Simulation summary

We ran DFT (r2SCAN) on Hf2Co in Fd-3m and found that its cell volume V (96 atoms) is 1712 Å³.

We ran MACE-MPA-0 (machine-learned potential) on PbGe2Si3N8 in Pm and found that its volume of the conventional unit cell (14 atoms) is 174.0 Å³.

We ran DFT (r2SCAN) on NaLi6MgV8B18F2 in P3m1 and found that its unit cell volume (36 atoms) is 354.6 Å³ and its volume per atom is 9.850 Å³.

When Ba2TeSe2S in P1 is calculated with DFT (r2SCAN), the unit cell volume is 207.9 Å³, the number of atoms in the cell is 6 and the volume per atom is 34.64 Å³.

When CoIr3Sb4Te4 in R3 is calculated with PET-OMat-S (machine-learned potential), the unit cell volume (hexagonal axes, Z = 3) is 798.0 Å³.

We ran DFT (PBEsol) on FrLuS2 in P63/mmc and found that its unit-cell volume (Z = 2) is 219.2 Å³ and its volume per atom is 27.40 Å³.

When CuGaSiSe4 in I-4 is calculated with PET-MAD-S 1.6 (machine-learned potential), the cell volume (14 atoms) is 326.5 Å³.

When Cs2HgBr in Cmcm is calculated with DFT (PBEsol), the unit cell volume (16 atoms) is 778.1 Å³.